DFT results

3R-copper(I) ferrite (CuFeO2) by harmonic phonons (r2SCAN+U, with PBEsol+U's Born charges) -> r2SCAN+U most negative phonon frequency (0 if no imaginary modes) 0 cm-1, maximum phonon frequency ω_max calculated with r²SCAN+U 729 cm-1, average phonon frequency (r2SCAN+U) 327 cm-1, ratio of upper to lower edge of the lowest phonon band gap (r2SCAN+U, 1 if no gap) 1.09, zero-point energy (r2SCAN+U) 60.8 meV atom⁻¹, S_vib (298 K, r2SCAN+U) 88.4 J/(mol K) [observed: standard entropy 88.88 J/(mol K) (298 K)]